First-principles data

RbNiO₆I (P312) by LDA -> unit cell volume (9 atoms) 134.5 Å³, volume per atom 14.94 Å³